* ordered W₀.₅Mo₀.₅S₂ in P3̄m1, F incorporated on the S sublattice (FS), 2d position, fractional coordinates 1/3, 2/3, 0.31, growth conditions that best promote this defect: r²SCAN+rVV10 with HSE06 band edges defect formation energy of the 0 charge state for E_F at the valence band edge 1.41 eV, defect formation energy of the -1 charge state for E_F at the valence band edge 2.67 eV
* chalcopyrite ZnSiAs2 in I-42d, Zn vacancy, in the growth that favours it most: r²SCAN with HSE06 band edges (remark: further charges may be stable) defect formation energy of the +2 charge state for E_F at the valence band edge 2.59 eV, defect formation energy of the -1 charge state for E_F at the valence band edge 2.36 eV, defect formation energy of the -2 charge state for E_F at the valence band edge 2.68 eV
* K₂Cd(SeO₃)₂ in R3̄m, native Cd interstitial (Cdᵢ), at the chemical potential limit most favorable to the defect: r²SCAN with HSE06 band edges (remark: further charges may be stable) defect formation energy of the +1 charge state for E_F at the valence band edge 1.68 eV, defect formation energy of the 0 charge state for E_F at the valence band edge 4.79 eV
* Na2PdO2 in Immm, F on O's site, in the growth that favours it most: r²SCAN with HSE06 band edges defect formation energy of the +1 charge state for E_F at the valence band edge 0.83 eV, defect formation energy of the 0 charge state for E_F at the valence band edge 2.27 eV, defect formation energy of the -1 charge state for E_F at the valence band edge 4.39 eV